formula	space group	method	result	experiment
Lu2Cu2Se3S	P21/m	r²SCAN+D4	electron density-of-states effective mass 1.76 m_e; smallest splitting between the lowest and next conduction bands near the conduction band minimum 0.05 eV; effective electron mass m_n* in the direction of lowest mass 0.25 m_e; largest principal value of the conduction-band effective mass tensor 5.67 m_e; energy separation to the next conduction band at the CBM 0.28 eV; DOS effective mass m_d* for holes 0.72 m_e	-
potassium bismuth disulfide	C2/c	r²SCAN+rVV10	electron density-of-states effective mass 1.12 m_e; effective electron mass m_n* in the direction of lowest mass 0.26 m_e; largest principal value of the conduction-band effective mass tensor 2.79 m_e; energy separation to the next conduction band at the CBM 0.02 eV; DOS effective mass m_d* for holes 1.43 m_e; m_h* along the lightest direction 0.87 m_e	-
In4Nb2O7	P-3m1	DFT-r2SCAN	electron density-of-states effective mass 0.71 m_e; effective electron mass m_n* in the direction of lowest mass 0.37 m_e; largest principal value of the conduction-band effective mass tensor 0.68 m_e; energy separation to the next conduction band at the CBM 1.00 eV; DOS effective mass m_d* for holes 0.74 m_e; m_h* along the lightest direction 0.50 m_e	-
cadmium thioindate	I-4	DFT-r2SCAN	electron density-of-states effective mass 0.22 m_e; effective electron mass m_n* in the direction of lowest mass 0.23 m_e; largest principal value of the conduction-band effective mass tensor 0.24 m_e; energy separation to the next conduction band at the CBM 1.89 eV; DOS effective mass m_d* for holes 3.45 m_e; m_h* along the lightest direction 1.16 m_e	CdIn2S4 (Fd-3m): electron mass = 0.17 m_e (Faraday effect), hole mass = 0.3 m_e
RbBaP	F-43m	r²SCAN+rVV10	electron density-of-states effective mass 0.42 m_e; effective electron mass m_n* in the direction of lowest mass 0.43 m_e; largest principal value of the conduction-band effective mass tensor 0.43 m_e; energy separation to the next conduction band at the CBM 1.18 eV; DOS effective mass m_d* for holes 7.23 m_e; m_h* along the lightest direction 1.64 m_e	-
LuAuO2	R-3m	DFT-r2SCAN	electron density-of-states effective mass 0.69 m_e; effective electron mass m_n* in the direction of lowest mass 0.37 m_e; largest principal value of the conduction-band effective mass tensor 0.97 m_e; energy separation to the next conduction band at the CBM 3.20 eV; DOS effective mass m_d* for holes 3.30 m_e; m_h* along the lightest direction 0.50 m_e	-
K2AgAsCl6	Fm-3m	DFT-r2SCAN	electron density-of-states effective mass 0.875 m_e; effective electron mass m_n* in the direction of lowest mass 0.351 m_e; largest principal value of the conduction-band effective mass tensor 0.351 m_e; energy separation to the next conduction band at the CBM 2.31 eV; DOS effective mass m_d* for holes 1.156 m_e; m_h* along the lightest direction 0.432 m_e	-
Tl3NbS4	I-43m	r²SCAN+rVV10	electron density-of-states effective mass 5.89 m_e; effective electron mass m_n* in the direction of lowest mass 1.71 m_e; largest principal value of the conduction-band effective mass tensor 1.71 m_e; energy separation to the next conduction band at the CBM 0.08 eV; DOS effective mass m_d* for holes 3.50 m_e; m_h* along the lightest direction 0.95 m_e	-